First-principles data

Task: estimate the r2SCAN+U result for Zn2Fe3Se6O24 (space group P-1) (remark: the magnetic order is undecided).
Answer: total magnetic moment per atom 0.40 μB/atom

Task: estimate the DFT-r2SCAN result for NiB12 (space group R-3m).
Answer: total magnetic moment per atom 0.00 μB/atom

Q: What does DFT-r2SCAN give for BiZn2Sr5 (space group I4/mcm)?
A: The total magnetic moment per atom is 0.23 μB/atom.

Q: What does DFT-r2SCAN give for IrCoCaGe2 (space group I-4m2)?
A: The total magnetic moment per atom is 0.00 μB/atom.

Task: estimate the DFT-r2SCAN result for Pd (space group Fm-3m).
Answer: total magnetic moment per atom 0.42 μB/atom

Task: estimate the r2SCANh result for brannerite-type V2CdO6.
Answer: total magnetic moment per atom 0.00 μB/atom

Q: What does DFT-r2SCAN give for Fe2Ba2OS2F2 (space group I4/mmm)?
A: The total magnetic moment per atom is 0.00 μB/atom.

Q: What does r2SCAN+U+rVV10 give for WTl3Br6 (space group P21/c)?
A: The total magnetic moment per atom is 0.00 μB/atom.

Task: estimate the DFT-r2SCAN result for Hf5O9S (space group Pca21).
Answer: total magnetic moment per atom 0.00 μB/atom

As measured, AlNi3 (Pm-3m) has a saturation moment per atom of 0.0563 μB (magnetization measurement).
Q: What does r2SCAN+SOC give for γ′-AlNi3 (space group Pm-3m)?
A: The total magnetic moment per atom is 0.22 μB/atom.

Q: What does DFT-r2SCAN give for WAl2O5 (space group P21/c)?
A: The total magnetic moment per atom is 0.00 μB/atom.

Q: What does r2SCAN+rVV10 give for CuClF (space group Pmmn)?
A: The total magnetic moment per atom is 0.00 μB/atom.

Task: estimate the r2SCAN+rVV10 result for Sc3C (space group P-3m1) (remark: the magnetic order is undecided).
Answer: total magnetic moment per atom 0.13 μB/atom

Q: What does DFT-r2SCAN give for Al2Fe3B2 (space group Cmmm) (remark: the magnetic order is undecided)?
A: The total magnetic moment per atom is 0.00 μB/atom.

Task: estimate the DFT (LDA) result for AlMn2B2 MAB phase (uniaxially strained by +1% along [100]).
Answer: total magnetic moment per atom 0.11 μB/atom

Task: estimate the r2SCAN+rVV10 result for MnRb2Se3 (space group Cmcm).
Answer: total magnetic moment per atom 0.50 μB/atom

Q: What does DFT-r2SCAN give for Cr3BC (space group Cmcm)?
A: The total magnetic moment per atom is 0.00 μB/atom.

Task: estimate the DFT-r2SCAN result for AlCu3O6 (space group C2/m).
Answer: total magnetic moment per atom 0.00 μB/atom

Q: What does DFT-r2SCAN give for FeRh2 (space group P-3m1)?
A: The total magnetic moment per atom is 0.00 μB/atom.

Task: estimate the DFT-r2SCAN result for LiCe4S5 (space group I4/m).
Answer: total magnetic moment per atom 0.46 μB/atom

Task: estimate the DFT-PBEsol result for Pt5CrP (space group P4/mmm) (spin spiral, turn angle 120°).
Answer: total magnetic moment per atom 0.00 μB/atom

Task: estimate the r2SCAN+U result for Pb2CuP2O8 (space group C2/m).
Answer: total magnetic moment per atom 0.00 μB/atom

Task: estimate the DFT-r2SCAN result for BaWF8 (space group P42/mbc).
Answer: total magnetic moment per atom 0.00 μB/atom

Q: What does r2SCAN+U+rVV10 give for VRbBr3 (space group P63/mmc)?
A: The total magnetic moment per atom is 0.00 μB/atom.

Q: What does DFT-r2SCAN give for Ba4Sc3UO12 (space group Im-3m)?
A: The total magnetic moment per atom is 0.05 μB/atom.

Q: What does DFT-r2SCAN give for a (10-10)-cut slab of Ir5Cr (~12 Å slab cut parallel to {11-20} of the hexagonal parent structure, with Co occupying the outermost Ir sites) (remark: doubtful: the cells may be in different spin or electronic states, so their differences needn't come from the stated change)?
A: The total magnetic moment per atom is 0.84 μB/atom.

Task: estimate the vdW-DF3-opt2 result for MgBe2Te3 (space group Cc).
Answer: total magnetic moment per atom 0.00 μB/atom

Q: What does DFT-r2SCAN give for Gd2BaO4 (space group Pnma)?
A: The total magnetic moment per atom is 0.00 μB/atom.

Q: What does DFT-r2SCAN give for Mo2CuRbO8 (space group P-3) (remark: the magnetic order is undecided)?
A: The total magnetic moment per atom is 0.17 μB/atom.

Task: estimate the r2SCAN+rVV10 result for RbPuSiSe4 (space group P-1).
Answer: total magnetic moment per atom 0.71 μB/atom

Q: What does DFT-r2SCAN give for AmPbBa2O6 (space group P-1)?
A: The total magnetic moment per atom is 0.50 μB/atom.

Task: estimate the DFT-r2SCAN result for AlFeNb (space group P-62m).
Answer: total magnetic moment per atom 0.00 μB/atom